Computed values

## Sr2Pd6CuGe (space group C2/m)
r²SCAN results
resistivity times mean free path along worst axis: 25.4 ×10⁻¹⁶ Ω m²